crystal; space group; functional; temperature coefficient of resistivity at 300 K [% per K]; specific electrical resistance at 77 K [μΩ·cm]; 8 nm wire resistivity at 300 K along the best of three axes [μΩ·cm]; electronic mean free path λ at T = 300 K weighted by contribution to the current [nm]; transport relaxation time τtr (Drude model, 300 K) [fs]; electronic contribution to the thermal conductivity at 300 K (Wiedemann–Franz law) [W/mK]
Nb2AuSn; #139; PBEsol with spin–orbit coupling; 0.36; 2.3; 31; 13; 17; 51
CoGa3; #136; r2SCAN; 0.35; 14; 120; 5.9; 11; 10
Zr2B; #166; r2SCAN; 0.37; 6.8; 46; 4.3; 8.4; 17
NaPt3B; #191; PBEsol with spin–orbit coupling; 0.37; 1.7; 16; 15; 20; 80
ZrPtGa; #190; r2SCAN; 0.35; 34; 90; 2.3; 7.7; 4.1
MgTa3Ru4; #139; r2SCAN; 0.36; 7.2; 56; 5.8; 8.8; 15
Mg6Si2N; #225; r2SCAN; 0.39; 5.1; 64; 5.5; 9.5; 16
BaIrCuAl5; Imm2; r2SCAN; 0.37; 2.8; 25; 12; 14; 39
Ba3Mg3In8; Immm; r2SCAN; 0.35; 7.9; 60; 9.0; 13; 19
La5PtSe4; #139; PBEsol with spin–orbit coupling; 0.35; 9.5; 59; 6.1; 11; 16